Calculated properties

Compound  Symmetry  Method  Result
Rb2Cu3CrF12  C2/m  r2SCAN+U  quadrupole coupling size (Cr) 38.9 MHz; highest NQR line (Cr) 19.4 MHz
monoclinic La4PdAl  P21/m  r²SCAN  quadrupole coupling size (Al) 2.32 MHz; highest NQR line (Al) 0.625 MHz
tetragonal MnInAlTe4  I-4  r2SCAN+rVV10  quadrupole coupling size (In) 14.0 MHz; highest NQR line (In) 2.33 MHz; field gradient Vzz (Al) 0.46 ×10²¹ V/m²; field gradient's asymmetry (Al) 0.00; quadrupole coupling size (Al) 1.62 MHz; highest NQR line (Al) 0.486 MHz
rhombohedral Ta2Nb5Co6  R-3m  r²SCAN  quadrupole coupling size (Co) 16.6 MHz; highest NQR line (Co) 3.36 MHz
Zr4CuInN2  P-6m2  r²SCAN  quadrupole coupling size (In) 450 MHz; highest NQR line (In) 75.0 MHz; field gradient Vzz (N) -0.35 ×10²¹ V/m²; field gradient's asymmetry (N) 0.00; quadrupole coupling size (N) 0.171 MHz; highest NQR line (N) 0.129 MHz
trigonal KSrInBr6  P-31c  r2SCAN+rVV10  quadrupole coupling size (Sr) 18.2 MHz; highest NQR line (Sr) 3.03 MHz; field gradient Vzz (In) -0.45 ×10²¹ V/m²; field gradient's asymmetry (In) 0.00; quadrupole coupling size (In) 8.32 MHz; highest NQR line (In) 1.39 MHz
triclinic Sr2CrNpO6  P-1  r2SCAN+U  quadrupole coupling size (Cr) 1.67 MHz; highest NQR line (Cr) 0.870 MHz
trigonal RbV3Cl12  P-3  r2SCAN+U+rVV10  quadrupole coupling size (V) 4.73 MHz; highest NQR line (V) 0.982 MHz
hexagonal La2NiGe3  P6/mmm  r²SCAN  quadrupole coupling size (Ge) 42.0 MHz; highest NQR line (Ge) 6.88 MHz
monoclinic dimethyltellurium diiodide (C2H6TeI2)  C2/c  r2SCAN+rVV10  quadrupole coupling size (I) 1017 MHz; highest NQR line (I) 304 MHz
chalcopyrite lithium gallium telluride  I-42d  r2SCAN+rVV10  quadrupole coupling size (Ga) 1.75 MHz; highest NQR line (Ga) 0.874 MHz; field gradient Vzz (Te) -38.6 ×10²¹ V/m²; field gradient's asymmetry (Te) 0.75
monoclinic NiTi(PO4)2  P21/m  r2SCAN+U  quadrupole coupling size (Ti) 32.2 MHz; highest NQR line (Ti) 6.35 MHz
monoclinic BaCuGaF6  C2  r²SCAN  quadrupole coupling size (Cu) 26.7 MHz; highest NQR line (Cu) 13.7 MHz; field gradient Vzz (Ga) -2.27 ×10²¹ V/m²; field gradient's asymmetry (Ga) 0.31; quadrupole coupling size (Ga) 9.38 MHz; highest NQR line (Ga) 4.77 MHz
rhombohedral Ca3ZrTa3N8  R-3m  r²SCAN  quadrupole coupling size (Zr) 14.4 MHz; highest NQR line (Zr) 4.33 MHz; field gradient Vzz (Ta) 16.8 ×10²¹ V/m²; field gradient's asymmetry (Ta) 0.14; quadrupole coupling size (Ta) 1285 MHz; highest NQR line (Ta) 275 MHz
tetragonal Th2RuPt3Si4  P-4m2  r²SCAN  quadrupole coupling size (Ru) 145 MHz; highest NQR line (Ru) 43.4 MHz
Sr4GdBiO8  P2/m  r²SCAN  quadrupole coupling size (Bi) 514 MHz; highest NQR line (Bi) 83.0 MHz